Simulation summary

r²SCAN with HSE06 band edges predicts that In on Cu's site in Cu2InGaO4 (P-3m1) (remark: further charges may be stable) has a zero-phonon line for electron capture in charge state +2 of 1.21 eV, a relaxation energy for electron capture in charge state +2 of 0.28 eV, an avg. phonon energy (e⁻ capture at q = +2) of 63 meV, a lower limit of the Huang-Rhys parameter for electron capture at q = +2 of 4.4 and a vertical emission energy for radiative electron capture by the +2 state of 0.92 eV.

r²SCAN with HSE06 band edges predicts that VPd3/β-Ga2O3(010) (remark: this method failed its lab check) has an n-SBH of 0.64 eV and a p-SBH of 3.55 eV.